## CaSnF<sub>6</sub>(001) slab (space group Fm-3m), 4.2 Å film
HSE12s results
surface IP: 11.2 eV

## chalcopyrite AgGaSe<sub>2</sub>(101) slab, Se-terminated, with Ga beneath, from the bulk band edges
r2SCAN results
surface IP: 5.7 eV

## MgB<sub>2</sub>C<sub>2</sub>(010) slab (space group Pnnm), terminated by a half layer of Mg, with BC beneath, from the bulk band edges
HSE06 results
surface IP: 2.4 eV

## SnO (space group Pca2<sub>1</sub>), freestanding sheet, 2 layers
vdW-DF results
surface IP: 4.9 eV
measured: SnO (P4/nmm): surface ionisation energy 4.65 eV (film, p-type, measured in air, photoelectron spectroscopy in air)

## C14H26Cu2N4O10 (space group P-1), (11-1) surface, ending in H (out of HO) over O (out of HO) and H2O, from the bulk band edges
HSE06 results
surface IP: 6.4 eV

## CdTe(010) slab (space group Pbca), 9.2 Å film
PBEsol results
surface IP: 5.4 eV
measured: CdTe (phase not stated): surface ionisation energy 5.78 eV (p-type, quoted as hole affinity)

## PN<sub>2</sub>H(010) slab (space group P2<sub>1</sub>2<sub>1</sub>2<sub>1</sub>), N-terminated, with H beneath, from the bulk band edges
HSE06 results
surface IP: 8.1 eV

## Pb<sub>5</sub>S<sub>2</sub>SeTe<sub>2</sub>(010) slab (space group C2/m), 4.4 Å film
HISS results
surface IP: 5.2 eV